Simulation summary

[r2SCAN+U] Fe₂MnO₆ [P312]: net magnetic moment = 1.00 μB/formula unit
[r2SCAN] AlAgO₂ [I4̄m2]: magnetic moment = 0.00 μB/formula unit